DFT results

At the r2SCAN+rVV10 shifted to the HSE06 gap level, Na2BaCeSe4 (P2/m) shows a principal refractive index at 589 nm (46° from a) of 2.69, a refractive index n along [010] at λ = 589 nm of 2.89 and a refractive index (589 nm, 25° from c) of 3.40.

At the r2SCAN shifted to the HSE06 gap with spin–orbit coupling level, LaBiF6 (Amm2) shows a n_a(589 nm) of 1.78, a refractive index n along [010] at λ = 589 nm of 1.79 and a refractive index at 589 nm for light polarized along c of 1.75.

According to r2SCAN shifted to the HSE06 gap, Cs2KRuOF5 (I4mm) has an index of refraction at 589 nm for light polarized perpendicular to the c-axis of 1.58 and a refractive index at 589 nm for light polarized along c of 1.73.

According to r2SCAN+rVV10 shifted to the HSE06 gap, PbEu2SnTe4 (P4/mmm) has an index of refraction at 589 nm for light polarized perpendicular to the c-axis of 4.62 and a refractive index at 589 nm for light polarized along c of 3.83.

According to r2SCAN shifted to the HSE06 gap, Li2BaPH (Cmcm) has a n_a(589 nm) of 2.76, a refractive index n along [010] at λ = 589 nm of 3.01 and a refractive index at 589 nm for light polarized along c of 2.91.

According to r2SCAN+rVV10 shifted to the HSE06 gap, La3AuSnSe7 (P63) has an index of refraction at 589 nm for light polarized perpendicular to the c-axis of 3.21 and a refractive index at 589 nm for light polarized along c of 3.12.

At the r2SCAN shifted to the HSE06 gap level, Li2PtH4 (I4/mmm) shows an index of refraction at 589 nm for light polarized perpendicular to the c-axis of 2.21 and a refractive index at 589 nm for light polarized along c of 2.29.

At the r2SCAN shifted to the HSE06 gap level, KCuPuS3 (Cmcm) shows a n_a(589 nm) of 3.76, a refractive index n along [010] at λ = 589 nm of 2.39 and a refractive index at 589 nm for light polarized along c of 3.71.

According to r2SCAN+rVV10 shifted to the HSE06 gap, CuAu-type CuInTe2 has an index of refraction at 589 nm for light polarized perpendicular to the c-axis of 3.63 and a refractive index at 589 nm for light polarized along c of 3.97. When CuInTe2 (I-42d) is measured, the refractive index is 3.05 (300 K, long-wavelength limit).

At the r2SCAN+rVV10 shifted to the HSE06 gap level, RbKCeCl6 (P-31c) shows an index of refraction at 589 nm for light polarized perpendicular to the c-axis of 1.73 and a refractive index at 589 nm for light polarized along c of 1.71.

At the r2SCAN+rVV10 shifted to the HSE06 gap level, CsLaCdS3 (Cmcm) shows a n_a(589 nm) of 2.29, a refractive index n along [010] at λ = 589 nm of 2.18 and a refractive index at 589 nm for light polarized along c of 2.29.

At the r2SCAN shifted to the HSE06 gap level, Ba2In2O5 (Ima2) shows a n_a(589 nm) of 2.11, a refractive index n along [010] at λ = 589 nm of 2.03 and a refractive index at 589 nm for light polarized along c of 2.02.

At the r2SCAN+rVV10 shifted to the HSE06 gap level, C12H20N12Na2NiO18 (P-1) shows a principal refractive index at 589 nm (27° from a) of 1.44, a refractive index at 589 nm for light polarized at 23° to b of 1.71 and a refractive index (589 nm, 37° from c) of 1.71.

According to r2SCAN shifted to the HSE06 gap, KBeAlH6 (P312) has an index of refraction at 589 nm for light polarized perpendicular to the c-axis of 1.88 and a refractive index at 589 nm for light polarized along c of 1.76.

According to r2SCAN+rVV10 shifted to the HSE06 gap, Cs4K3LiBr8 (R-3m) has an index of refraction at 589 nm for light polarized perpendicular to the c-axis of 1.67 and a refractive index at 589 nm for light polarized along c of 1.68.

At the r2SCAN+rVV10 shifted to the HSE06 gap level, CuC6H8O4·2H2O (P-1) shows a principal refractive index at 589 nm (35° from a) of 1.54, a refractive index at 589 nm for light polarized at 53° to b of 1.66 and a refractive index (589 nm, 38° from c) of 1.67.